Calculated properties

WSi15C16 (No. 8), element: W / a learned potential, harmonic, at constant volume, on a structure that the potential relaxed and DFT didn't / constant-volume heat capacity CV at 298 K (MLIP, harmonic approximation) 438 J/(mol K)
SrNb2O4 (Pbcm) / r²SCAN / phonon entropy at 50 K 5.6 J/(mol K) / phonon entropy at 100 K 24.5 J/(mol K) / phonon entropy at 200 K 73.5 J/(mol K) / phonon entropy at 298 K 121.1 J/(mol K) / phonon entropy at 600 K 226.1 J/(mol K) / phonon entropy at 1000 K 310.8 J/(mol K)
CoIr (No. 166), (10-11) slab, thickness t = 6.8 Å / PBEsol+DMFT / linear specific heat coefficient γ 24.08 mJ/(mol K²)
GaPt4Ge (No. 123) / r²SCAN / energy above hull (E_hull) 0.0 meV atom⁻¹ / cohesive energy Ec 5.43 eV per atom / DOS(EF) 0.14 per eV per atom / bare electronic specific heat coefficient γ 1.98 mJ/(mol K²) / ρ 15.59 g cm⁻³ / spin-orbit-corrected formation energy per atom -0.476 eV per atom
NbZnF6 (No. 62) / PET-OMat, harmonic, on a structure that the potential relaxed and DFT didn't / first phononic band gap edge ratio from a machine-learned interatomic potential (upper/lower, 1 when there is no gap) 1.04 / zero-point energy from a machine-learned potential 49.8 meV atom⁻¹ / vibrational entropy at 298 K by a learned potential 188.0 J/(mol K)
W2MoCo3 (Pmm2), at 3 GPa / PBEsol+DMFT / linear specific heat coefficient γ 20.028 mJ/(mol K²)
Sr2(O2)F2 (C2/m) / a learned potential, harmonic, on a structure that the potential relaxed and DFT didn't / first phononic band gap edge ratio from a machine-learned interatomic potential (upper/lower, 1 when there is no gap) 2.03 / zero-point energy from a machine-learned potential 48.2 meV atom⁻¹ / vibrational entropy at 298 K by a learned potential 150.6 J/(mol K)
BaGdCl5 (C2/c) / r2SCAN+rVV10 / constant-volume heat capacity at 50 K 61.6 J/(mol K) / constant-volume heat capacity at 100 K 120.4 J/(mol K) / constant-volume heat capacity at 200 K 156.8 J/(mol K) / constant-volume heat capacity at 298 K 166.6 J/(mol K) / constant-volume heat capacity at 600 K 172.2 J/(mol K) / constant-volume heat capacity at 1000 K 173.6 J/(mol K)
C15 Co2Nb (No. 227) / r2SCAN+DMFT at 600 K with a fixed double counting, paramagnetic / Eg (DMFT, paramagnetic) 0.0 eV / correlation-induced mass enhancement calculated with DMFT 1.34 / Sommerfeld constant per formula unit calculated within DMFT 13.0 mJ/(mol K²) / largest equal-time local moment ⟨m_z²⟩^(1/2) from dynamical mean-field theory (DMFT) 1.74 μ_B / DMFT long-time local moment along one axis in the paramagnetic state, maximum over sites 0.20 μ_B [measured: band gap 0 eV (MgCu2 type, a metal, no gap), Sommerfeld coefficient 18.9 mJ/(mol K²) (MgCu2 type)]
AuTa (No. 59) / r²SCAN / lowest optical phonon frequency at Γ (imaginary shown as negative) 100.2 cm^-1 / orientation-averaged linear thermal expansion coefficient αL(300 K) 8.292 ppm/K / mode-averaged Grüneisen parameter at room temperature 2.238 / constant-pressure heat capacity (Cp) at room temperature 49.98 J/(mol K) / 298.15 K entropy 82.62 J/(mol K)
Fe15Ir (Pm-3m) / r²SCAN / phonon entropy at 50 K 19 J/(mol K) / phonon entropy at 100 K 102 J/(mol K) / phonon entropy at 200 K 288 J/(mol K) / phonon entropy at 298 K 427 J/(mol K) / phonon entropy at 600 K 691 J/(mol K) / phonon entropy at 1000 K 893 J/(mol K)
ScTiNi (P-62m), (10-10) surface, 3.6 Å film / PBEsol+DMFT / linear specific heat coefficient γ 21.351 mJ/(mol K²)
PaTi6Sn4 (R-3m) / r²SCAN / energy above hull (E_hull) 0.0 meV atom⁻¹ / cohesive energy Ec 4.72 eV per atom / DOS(EF) 0.62 per eV per atom / bare electronic specific heat coefficient γ 16.2 mJ/(mol K²) / ρ 7.42 g cm⁻³ / spin-orbit-corrected formation energy per atom -0.400 eV per atom
Mg2InTaO6 (R3) / r²SCAN / constant-volume heat capacity at 50 K 21 J/(mol K) / constant-volume heat capacity at 100 K 66 J/(mol K) / constant-volume heat capacity at 200 K 146 J/(mol K) / constant-volume heat capacity at 298 K 188 J/(mol K) / constant-volume heat capacity at 600 K 231 J/(mol K) / constant-volume heat capacity at 1000 K 242 J/(mol K)
AlWTaTi (No. 216) / PBEsol+DMFT / linear specific heat coefficient γ 1.108 mJ/(mol K²)
Zn3Ba2Ge5 (No. 72) / r²SCAN / energy above hull (E_hull) 50 meV atom⁻¹ / cohesive energy Ec 3.17 eV per atom / DOS(EF) 0.28 per eV per atom / bare electronic specific heat coefficient γ 6.6 mJ/(mol K²) / ρ 6.25 g cm⁻³
Pt3BiO6 (No. 65) / r²SCAN / energy above hull (E_hull) 93 meV atom⁻¹ / cohesive energy Ec 4.34 eV per atom / DOS(EF) 0.25 per eV per atom / bare electronic specific heat coefficient γ 5.8 mJ/(mol K²) / ρ 11.65 g cm⁻³ / spin-orbit-corrected formation energy per atom -0.672 eV per atom
Al0.73La0.16Ti0.11O1.555 glass / r2SCAN+rVV10 (remark: a learned potential made the glass) / vibrational entropy at room temperature 1.86 k_B per atom / zero-point energy (ZPE) 82.9 meV atom⁻¹
AgSrGe3 (No. 107) / r²SCAN / energy above hull (E_hull) 85 meV atom⁻¹ / cohesive energy Ec 3.54 eV per atom / DOS(EF) 0.27 per eV per atom / bare electronic specific heat coefficient γ 3.15 mJ/(mol K²) / ρ 6.25 g cm⁻³
PrCoSi (P4/nmm) / r2SCAN+rVV10 / constant-volume heat capacity at 50 K 16.5 J/(mol K) / constant-volume heat capacity at 100 K 39.6 J/(mol K) / constant-volume heat capacity at 200 K 60.6 J/(mol K) / constant-volume heat capacity at 298 K 67.8 J/(mol K) / constant-volume heat capacity at 600 K 72.9 J/(mol K) / constant-volume heat capacity at 1000 K 74.1 J/(mol K)
TiZr5O6 (No. 174) / PBEsol+DMFT / linear specific heat coefficient γ 1.08 mJ/(mol K²)
Cu2MgThSi2 (No. 164) / r²SCAN / energy above hull (E_hull) 18 meV atom⁻¹ / cohesive energy Ec 4.62 eV per atom / DOS(EF) 0.19 per eV per atom / bare electronic specific heat coefficient γ 2.70 mJ/(mol K²) / ρ 7.03 g cm⁻³ / spin-orbit-corrected formation energy per atom -0.493 eV per atom
CuBiOTe (No. 129) / r²SCAN / phonon entropy at 50 K 32.0 J/(mol K) / phonon entropy at 100 K 71.6 J/(mol K) / phonon entropy at 200 K 126.8 J/(mol K) / phonon entropy at 298 K 163.2 J/(mol K) / phonon entropy at 600 K 230.8 J/(mol K) / phonon entropy at 1000 K 281.2 J/(mol K)
MoAu (Pmmn), on the lattice of TaAu / PBEsol+DMFT / linear specific heat coefficient γ 4.876 mJ/(mol K²)
Pt9CoZr2 (No. 123) / r²SCAN / energy above hull (E_hull) 7 meV atom⁻¹ / cohesive energy Ec 6.39 eV per atom / DOS(EF) 0.59 per eV per atom / bare electronic specific heat coefficient γ 16.7 mJ/(mol K²) / ρ 17.59 g cm⁻³ / spin-orbit-corrected formation energy per atom -0.756 eV per atom
PtV (No. 123) / PBEsol+DMFT / linear specific heat coefficient γ 4.630 mJ/(mol K²)
Ca4Bi2N (I4/mmm) / r2SCAN+rVV10 / energy above hull (E_hull) 56 meV atom⁻¹ / cohesive energy Ec 3.79 eV per atom / DOS(EF) 0.41 per eV per atom / bare electronic specific heat coefficient γ 6.72 mJ/(mol K²) / ρ 5.27 g cm⁻³ / spin-orbit-corrected formation energy per atom -1.121 eV per atom
ZnErCsSe3 (No. 63) / r2SCAN+rVV10 / phonon entropy at 50 K 43.2 J/(mol K) / phonon entropy at 100 K 106.8 J/(mol K) / phonon entropy at 200 K 196.2 J/(mol K) / phonon entropy at 298 K 252.6 J/(mol K) / phonon entropy at 600 K 355.2 J/(mol K) / phonon entropy at 1000 K 431.4 J/(mol K)
Co5LiS8 (No. 216) / r²SCAN / phonon entropy at 50 K 14 J/(mol K) / phonon entropy at 100 K 66 J/(mol K) / phonon entropy at 200 K 200 J/(mol K) / phonon entropy at 298 K 311 J/(mol K) / phonon entropy at 600 K 535 J/(mol K) / phonon entropy at 1000 K 710 J/(mol K)
TaTiGe2Sb2 (No. 99) / r²SCAN / energy above hull (E_hull) 4 meV atom⁻¹ / cohesive energy Ec 4.59 eV per atom / DOS(EF) 0.32 per eV per atom / bare electronic specific heat coefficient γ 4.50 mJ/(mol K²) / ρ 9.05 g cm⁻³ / spin-orbit-corrected formation energy per atom -0.338 eV per atom
Zn2AgSr8 (No. 12) / r²SCAN / energy above hull (E_hull) 57 meV atom⁻¹ / cohesive energy Ec 1.90 eV per atom / DOS(EF) 0.61 per eV per atom / bare electronic specific heat coefficient γ 15.7 mJ/(mol K²) / ρ 3.52 g cm⁻³
Ag3YCa2 (No. 65) / r²SCAN / energy above hull (E_hull) 19 meV atom⁻¹ / cohesive energy Ec 3.11 eV per atom / DOS(EF) 0.65 per eV per atom / bare electronic specific heat coefficient γ 9.12 mJ/(mol K²) / ρ 5.57 g cm⁻³